[r2SCAN+rVV10] rhombohedral IrTe2Br (R3m, no. 160): electron density of states mass = 2.2 m_e, effective density of conduction states at 300 K = 8e+19 per cm³, distance to the next conduction band = 2.06 eV, hole mass = 1.5 m_e, hole density of states mass = 2.9 m_e, effective density of valence states at 300 K = 1.2e+20 per cm³